Simulation summary

We ran r2SCAN meta-GGA on the (0001) surface of Pt3In2 (P63/mmc) (ending in In over 3 Pt) and found that its isotropic surface stress f (tensile positive) is 2.2 N/m.
We ran GW (G₀W₀@r2SCAN) on tetragonal barium titanium oxide (P4mm) and found that its calculated min. direct gap is 4.00 eV, its quasiparticle weight at the valence band maximum is 0.73, its CBM quasiparticle weight Z is 0.75, its calculated energy gap including spin-orbit interaction is 3.51 eV and its calculated smallest same-k valence-to-conduction gap with SOC is 3.97 eV. In experiments on it, the smallest direct gap is 3.05 eV (298 K, optical absorption) and the band gap is 3.3 eV (n-type).